compound; symmetry; functional; result
cubic Sc₃PbC; #221; rev-vdW-DF2; "unit cell volume 93.82 Å³; number of atoms in the cell 5"
monoclinic HoCdMnScO₆; #7; r²SCAN+U; unit cell volume (Z = 2) 223.4 Å³